{"formula": "calcite-type BO₃V", "sg": "R-3c, no. 167", "case": "transition: Curie", "xc": "r2SCAN+U fit to orders", "mean-field Curie temperature from energy mapping [K]": 79, "Curie-Weiss temperature from energy mapping [K]": 79, "magnon bandwidth W from a fit to the energies of magnetic configurations [meV]": 43, "spin-wave stiffness constant from a fit to the energies of magnetic configurations [meV Å²]": 43}